DFT results

Y$_{3}$GaO$_{6}$ [Cmc2$_{1}$, #36] by r2SCAN meta-GGA -> isotropic average of the static dielectric tensor 13.2, mean polar optical phonon energy 69 meV, mean energy of the phonon modes ⟨E$_{ph}$⟩ 42 meV